Simulation summary

- Nb6MnRh (space group Pm-3): r2SCAN (remark: metallic, and in good metals electrons carry most of the heat) ratio of bulk modulus to shear modulus 2.12, compressional wave velocity 5.87 km/s, S-wave velocity V_S 3.16 km/s, average speed of sound 3.53 km/s, Θ_D 407 K, minimum lattice thermal conductivity κ_min 1.0 W/(m·K)
- PtPuBr6 (space group C2/m): r²SCAN+rVV10 effective hole mass m_h parallel to [10−1] 0.67 m_e, effective hole mass m_h parallel to [101] 30 m_e
- BaInPbH (space group P3m1): r²SCAN with spin–orbit coupling E_g (r2SCAN+SOC) 0.00 eV
- BaAl2Sb2O7 (space group R32), at 300 K: r2SCAN cubic force at classical thermal amplitudes (% of harmonic) 16, four-phonon scattering as a percentage of all scattering of heat-carrying phonons 15, 100 × κ_C/(κ_P + κ_C) 6
- thortveitite (Sc2Si2O7), interstitial fluorine atom (F_i): r²SCAN, against HSE06's band edges acceptor charge transition level referenced to the VBM 1.75 eV, ionisation energy of the defect's deepest level with respect to the closer band edge 1.75 eV
- LaCdGa2Al4 (space group P4/mmm): HSE12s calculated E_gap 0.0 eV
- AmTeO5 (space group P-1): r2SCAN electron m* at 16° relative to the a axis 15 m_e, effective electron mass at 20° to the [1−10] direction 35 m_e
- TlFeCl6 (space group R-3): PBEsol magnetic moment 0.6 μB/atom
- Ir2InPb (space group P4/mmm): PBEsol (remark: without LO-TO splitting) highest-frequency Γ mode without LO–TO splitting 177 cm^-1
- Ca4LaBiTa2O12 (space group P21): r2SCAN incompressibility 131 GPa
- C26H32N4O8Zn (space group P-1), electrons: r²SCAN with spin–orbit coupling thermoelectric power (TEP) at 300 K with doping of 1e+18 per cubic centimetre -681 uV/K, thermoelectric power (TEP) at 300 K with doping of 1e+19 per cubic centimetre -483 uV/K, thermoelectric power (TEP) at 300 K with doping of 1e+20 per cubic centimetre -284 uV/K, thermoelectric power (TEP) at 300 K with doping of 1e+21 per cubic centimetre -91 uV/K
- GaTiN (space group R-3m): r2SCAN magnetic moment 0.0 μB/atom